Calculated properties

Task: estimate the hybrid DFT (HSE06) result for Ta5Mo2 (R-3m).
Answer: unit cell volume (hexagonal axes, 21 atoms) 361.7 Å³

Task: estimate the rVV10 result for CBr4 (I-42m, tetragonal).
Answer: unit cell volume (Z = 2) 286.6 Å³

Q: What does MACE-MPA-0 (machine-learned potential) give for MgPb2SnSe2S2 (P2/m)?
A: The volume of the unit cell is 208.1 Å³ and the number of formula units Z is 1.

Q: What does DFT-PBEsol give for NaCl-type AgI?
A: The unit cell volume is 214.3 Å³ and the number of atoms in the cell is 8.

Task: estimate the hybrid DFT (HSE06) result for c-Zr3N4.
Answer: volume of the conventional unit cell (28 atoms) 305.9 Å³

Task: estimate the r2SCAN+rVV10 result for CsVWCl7 (P42/mmc).
Answer: volume of the unit cell (Z = 2) 496.2 Å³

Task: estimate the DFT (r2SCAN) result for Li6Zn5O8 (Pmm2, orthorhombic).
Answer: unit cell volume (Z = 1) 192.3 Å³ and volume per atom 10.12 Å³

Q: What does DFT (r2SCAN) give for NiCu9 (P-6m2, hexagonal)?
A: The cell volume is 113.6 Å³ and the number of formula units Z is 1.

Task: estimate the DFT (r2SCAN) result for Li2IrO3 (C2/c).
Answer: conventional cell volume (48 atoms) 424.8 Å³

Q: What does vdW-DF-C09 give for VO2F (Imma)?
A: The unit cell volume is 199.9 Å³, the number of formula units Z is 4 and the volume per atom is 12.49 Å³.

Task: estimate the DFT-PBEsol result for GeSi7 (Pm, monoclinic).
Answer: unit cell volume 162.5 Å³ and number of formula units Z 1

Q: What does PBE+U give for CoAl2CrO6 (R3, rhombohedral)?
A: The unit cell volume (hexagonal axes) is 273.9 Å³ and the number of formula units Z is 3.

Q: What does hybrid DFT (HSE06) give for SrNb2O6 (C2/m, monoclinic)?
A: The volume of the unit cell (18 atoms) is 264.3 Å³.

Q: What does r2SCAN+rVV10 give for MnClF (Pmmn, orthorhombic)?
A: The conventional cell volume is 111.4 Å³ and the number of atoms in the cell is 6.

Task: estimate the DFT (r2SCAN) result for Tl2TiO3 (Pnma, orthorhombic).
Answer: unit-cell volume (Z = 4) 481.7 Å³ and volume per atom 20.07 Å³

Q: What does SevenNet-l3i5 (machine-learned potential) give for WCoSi (Amm2, orthorhombic)?
A: The volume of the unit cell is 297.8 Å³ and the number of formula units Z is 8.

Q: What does PBEsol+D3(BJ) give for InGaO3 (Cmc21, orthorhombic) (remark: doubtful: it relaxed to a cell whose proportions differ from the given one's by over 8%)?
A: The unit-cell volume is 237.1 Å³ and the number of formula units Z is 4.

Q: What does DFT-PBEsol give for Ba2SrTi3O9 (Cmmm, orthorhombic)?
A: The conventional cell volume (Z = 2) is 369.9 Å³.

Task: estimate the r2SCAN+U result for GaMoO3 (R32).
Answer: cell volume (hexagonal axes) 648.0 Å³, number of atoms in the cell 60 and volume per atom 10.80 Å³

Q: What does OFR2 give for HfZr5N6 (P4/mmm, tetragonal)?
A: The unit cell volume is 142.1 Å³ and the number of atoms in the cell is 12.

Task: estimate the DFT (r2SCAN) result for Mg2CrRuO6 (R3, rhombohedral).
Answer: unit cell volume (hexagonal axes) 306.6 Å³ and number of atoms in the cell 30

Task: estimate the DFT (r2SCAN) result for Si4GeC3 (P-43m, cubic).
Answer: cell volume V (8 atoms) 101.2 Å³ and volume per atom 12.65 Å³

Q: What does DFT (r2SCAN) give for Ca3UN4 (P2/c, monoclinic)?
A: The cell volume V (16 atoms) is 237.1 Å³ and the volume per atom is 14.82 Å³.

Q: What does PET-OMat-S (machine-learned potential) give for ordered LaRh2Ga0.5Al1.5 (P-4m2, tetragonal)?
A: The cell volume V (10 atoms) is 191.1 Å³.

Task: estimate the bond-order (force field) result for CdZn2Te3 (C2221, orthorhombic).
Answer: unit-cell volume 707.5 Å³ and number of formula units Z 4

Q: What does r2SCAN+U give for SrLaMn2O6 (I-42m, tetragonal)?
A: The unit cell volume is 230.4 Å³, the number of formula units Z is 2 and the volume per atom is 11.52 Å³.

Q: What does MACE-MPA-0 (machine-learned potential) give for Cd4Al3GaAs4O4 (P1, triclinic)?
A: The unit-cell volume is 312.3 Å³ and the number of formula units Z is 1.

Task: estimate the DFT (r2SCAN) result for MnSe (P6422).
Answer: cell volume V 134.1 Å³ and number of atoms in the cell 6

Q: What does DFT-PBEsol give for TaCo2Ni (I-4m2, tetragonal)?
A: The unit cell volume (Z = 2) is 94.52 Å³.

Task: estimate the DFT (LDA) result for KNa2Cl3 (P-3m1, trigonal).
Answer: unit cell volume 136.4 Å³, number of formula units Z 1 and volume per atom 22.74 Å³

Task: estimate the PET-OMat-S (machine-learned potential) result for YCuNiP2 (I-4m2, tetragonal).
Answer: volume of the conventional unit cell 146.2 Å³, number of atoms in the cell 10 and volume per atom 14.62 Å³

Q: What does DFT (r2SCAN) give for CoAgAl (P3m1)?
A: The unit cell volume (Z = 2) is 87.06 Å³.